Computed values

Formula & Symmetry & Functional & Result \\
\hline
ordered In$_{0.8}$Al$_{0.2}$Sb & R3m, rhombohedral & PET-MAD-S 1.6+D3(BJ) (machine-learned potential) & cell volume (hexagonal axes, 30 atoms) 998.6 Å³ \\
ErGa2 & P6/mmm & GGA-PBEsol & unit cell volume (3 atoms) 58.31 Å³ \\
KN$_{3}$ & P3$_{1}$21, trigonal & HSE & unit cell volume 211.1 Å³; number of formula units Z 3; volume per atom 17.59 Å³ \\
MnS$_{2}$ & Pnnm, orthorhombic & GGA-PBE & cell volume (6 atoms) 85.05 Å³ \\
Ni$_{3}$Sn$_{2}$Sb & Cmcm, orthorhombic & MACE-MPA-0 (machine-learned potential) & unit cell volume 423.1 Å³; number of formula units Z 4 \\
HfSnGe2O8 & I-4 & r²SCAN & volume of the conventional unit cell (Z = 2) 248.2 Å³ \\
Na$_{3}$Bi(BO$_{3}$)(PO$_{4}$) & P2$_{1}$/m, monoclinic & r²SCAN & unit-cell volume (26 atoms) 345.3 Å³ \\
Hf$_{3}$Co$_{2}$Pt$_{2}$Si$_{5}$ & Pmm2, orthorhombic & BEEF-vdW & volume of the conventional unit cell 202.0 Å³; number of atoms in the cell 12 \\
Sc$_{2}$Ti$_{2}$CrAl$_{3}$ & I$\bar{4}$m2, tetragonal & GGA-PBEsol & cell volume V 263.8 Å³; number of atoms in the cell 16 \\
RbRuTeO$_{6}$ & Imma, orthorhombic & r²SCAN & unit cell volume (Z = 4) 518.4 Å³; volume per atom 14.40 Å³ \\
CaMgBe$_{2}$H$_{8}$ & P$\bar{3}$, trigonal & r²SCAN & volume of the unit cell 111.5 Å³; number of formula units Z 1; volume per atom 9.290 Å³ \\
RhPt$_{2}$Al$_{3}$ & P4/mmm, tetragonal & DFT-LDA & conventional cell volume 82.29 Å³; number of atoms in the cell 6 \\